Simulation summary

β-Ga2O3 (C2/m), Al atom occupying a Ga lattice site neighboring a F atom occupying an O lattice site; hybrid DFT (HSE06) (remark: shallow levels aren't counted); energetically favoured charge state throughout the gap: 1 e